Simulation summary

crystal; space group; theory; remark; result
ZrAuZn intermetallic; P6₃/mmc; HSEsol; -; "conventional cell volume 102.7 Å³; number of atoms in the cell 6; volume per atom 17.11 Å³"
TiSnPtSe6; P3m1; LDA; -; "conventional cell volume 197.4 Å³; number of formula units Z 1"
alpha-Sb₂Te₃; -; r2SCAN+D4; -; conventional cell volume (hexagonal axes, 15 atoms) 496.6 Å³
MoTi₂S₄Se₂; Cm; r2SCAN+D3(BJ); -; "conventional cell volume 346.4 Å³; number of formula units Z 2; volume per atom 19.24 Å³"
WPt₃Cu₂ intermetallic; P4/mmm; PET-OMAD-S (machine-learned potential); -; "conventional cell volume (6 atoms) 83.18 Å³; volume per atom 13.86 Å³"
Ni; Fm3̄m; PBE; -; "conventional cell volume 43.48 Å³; number of atoms in the cell 4; volume per atom 10.87 Å³"
molybdenum rhenium sulfide Mo₃ReS₈; Imm2; GFN1-xTB (tight binding); doubtful: it relaxed to a cell whose proportions differ from the given one's by over 8%; conventional cell volume (Z = 2) 425.7 Å³
tungsten oxide W₁₀O₂₉; P2/m; PBE; -; "conventional cell volume (Z = 2) 1108 Å³; volume per atom 14.20 Å³"
C₁₆H₁₃Cl₂FN₂OS; P1̄; r2SCAN+rVV10; -; conventional cell volume (Z = 2) 772.6 Å³
K4HgPAs; Cm; PET-OMat-S (machine-learned potential); -; conventional cell volume (14 atoms) 530.8 Å³
ZrCo₇ intermetallic; P6̄m2; EAM (force field); -; "conventional cell volume 97.59 Å³; number of atoms in the cell 8"
LiGaSSe; I212121; PW91; -; "conventional cell volume 354.3 Å³; number of atoms in the cell 16"